tetragonal AlMg$_{2}$Sc (space group P4mm) | r²SCAN | unit cell volume 83.52 Å³ | number of atoms in the cell 4
trigonal SnO$_{2}$ (space group P3$_{2}$21) | LDA | unit cell volume (Z = 3) 138.8 Å³
rhombohedral Ta$_{2}$Au$_{3}$Cu$_{3}$Se$_{8}$ (space group R3m) | HSE06 | unit cell volume (hexagonal axes, 48 atoms) 1257 Å³
tetragonal LaNa$_{2}$SbO (space group P4/mmm) | PBE | unit cell volume 112.0 Å³ | number of formula units Z 1
monoclinic Sc$_{6}$CN$_{2}$ (space group C2/m) | r²SCAN | unit cell volume (18 atoms) 296.4 Å³
orthorhombic GeSiO$_{4}$ (space group Cmmm) | rigid-ion Morse (force field) | unit cell volume (12 atoms) 106.4 Å³
CaCrF5 (space group Immm) | r²SCAN+U | unit cell volume 202.7 Å³ | number of atoms in the cell 14
tetragonal Cr$_{8}$Ta$_{3}$Zr (space group P$\bar{4}$m2) | r²SCAN-L | unit cell volume (12 atoms) 167.2 Å³
trigonal Al$_{2}$Ga (space group P$\bar{3}$m1) | PBE | unit cell volume 51.30 Å³ | number of formula units Z 1
tetragonal YbCs$_{2}$Br$_{4}$ (space group I4/mmm) | r²SCAN+rVV10 | unit cell volume 562.5 Å³ | number of formula units Z 2 | volume per atom 40.18 Å³
rhombohedral PtNi (space group R$\bar{3}$m) | PBEsol | unit cell volume (hexagonal axes) 78.69 Å³ | number of formula units Z 3 | volume per atom 13.12 Å³
tetragonal RhBa$_{2}$H$_{5}$ (space group I4mm) | HSE06 | unit cell volume 258.1 Å³ | number of atoms in the cell 16 | volume per atom 16.13 Å³
monoclinic MoK$_{3}$N$_{3}$ (space group C2/m) | r²SCAN | unit cell volume (28 atoms) 561.7 Å³
BaHfBi2 (space group R-3m) | HSE06 | unit cell volume (hexagonal axes, Z = 3) 408.5 Å³
monoclinic KFe$_{3}$H$_{2}$As$_{4}$O$_{16}$ (space group C2/c) | r²SCAN+U | unit cell volume (104 atoms) 1363 Å³
Sn5ZnO6 (space group Pmm2) | PET-OMat-S+D3(BJ) (machine-learned potential) | unit cell volume 206.1 Å³ | number of atoms in the cell 12 | volume per atom 17.18 Å³